DFT results

Ga2MoSbO8 in Cmmm by PET-OMat-S (machine-learned potential) (remark: not the ground state) => cell volume V (24 atoms) 266.3 Å³
Rh2BaAs in R-3m by r2SCAN+rVV10 => cell volume V (hexagonal axes) 263.0 Å³, number of formula units Z 3
CuPS3 in C2221 by HSEsol => cell volume V (20 atoms) 388.4 Å³
Ga2Zn3Cu4 in P4/mmm by r²SCAN => cell volume V 120.7 Å³, number of atoms in the cell 9
TlI-type tin(II) sulfide by rev-vdW-DF2 => cell volume V (Z = 4) 193.0 Å³
In5Te in Cm by r²SCAN => cell volume V (12 atoms) 350.2 Å³
W2CoPt in I4/mmm by MACE-MPA-0 (machine-learned potential) => cell volume V (8 atoms) 114.5 Å³
SnRh2Ti2 in P4/mbm by r²SCAN => cell volume V 163.0 Å³, number of atoms in the cell 10, volume per atom 16.30 Å³
scandium sesquiselenide (Sc2Se3) in R-3m by PBE+D3(BJ) => cell volume V (hexagonal axes) 349.2 Å³, number of formula units Z 3, volume per atom 23.28 Å³
Rb2B3C22 in Cmmm by r²SCAN => cell volume V (Z = 4) 1592 Å³, volume per atom 14.74 Å³
Al2B4N5As in Amm2 by rev-vdW-DF2 => cell volume V 268.0 Å³, number of formula units Z 2
GaInS2 in R3m by r2SCAN+rVV10 => cell volume V (hexagonal axes, 12 atoms) 287.0 Å³, volume per atom 23.92 Å³
Cr2MgO5 in Cmcm by r²SCAN => cell volume V 396.5 Å³, number of atoms in the cell 32
Cr3AlB2 in Pmm2 by r²SCAN => cell volume V (Z = 2) 122.0 Å³, volume per atom 10.17 Å³
Ti2TaVSi8 in C222 by r²SCAN => cell volume V (24 atoms) 329.3 Å³, volume per atom 13.72 Å³
Pt2Ta in Immm by PBEsol => cell volume V (Z = 2) 93.34 Å³, volume per atom 15.56 Å³
TiSc3N4 in Pm-3m by PBEsol => cell volume V (8 atoms) 85.02 Å³
Fe4O3H3Cl5 in P1 by r²SCAN => cell volume V (Z = 1) 231.3 Å³, volume per atom 15.42 Å³
Nb8KO14 in P-3m1 by r²SCAN => cell volume V 279.2 Å³, number of formula units Z 1
Hf2AlO3 in P21/m by r²SCAN => cell volume V (12 atoms) 158.9 Å³, volume per atom 13.24 Å³
Sc3Ge in Pnma by r²SCAN => cell volume V 356.2 Å³, number of formula units Z 4
NaLiTa2S4 in P-3m1 by r²SCAN => cell volume V (8 atoms) 133.2 Å³, volume per atom 16.66 Å³
anatase titania by PBEsol => cell volume V (Z = 4) 136.2 Å³, volume per atom 11.35 Å³
Sb2TeO14S2 in R-3 by r²SCAN => cell volume V (hexagonal axes, 57 atoms) 706.2 Å³
zinc metagermanate (ZnGeO3) in R32 by r²SCAN => cell volume V (hexagonal axes, 30 atoms) 293.1 Å³
Sn4SSe3 in P4/mmm by SevenNet-l3i5 (machine-learned potential) => cell volume V 216.6 Å³, number of atoms in the cell 8
AlNaTe2 in I-42d by HSE06+D3 => cell volume V 491.7 Å³, number of atoms in the cell 16
SnSTe in I212121 by SG4 => cell volume V (12 atoms) 391.5 Å³
NiCo3Mo4Ge4 in Pm by r²SCAN => cell volume V 159.0 Å³, number of formula units Z 1
Ca2TaN3 in C2/m by r²SCAN => cell volume V 308.4 Å³, number of atoms in the cell 24, volume per atom 12.85 Å³
CdPtVLi in F-43m by r²SCAN => cell volume V 239.2 Å³, number of atoms in the cell 16
Sr4Bi3 in I-43d by PET-MAD-S 1.6 (machine-learned potential) => cell volume V (Z = 4) 1045 Å³, volume per atom 37.31 Å³